formula & space group & method & calculated bandgap energy [eV] \\
\hline
Ag3ClI2 & Imm2 & evGW@r2SCAN & 3.0 \\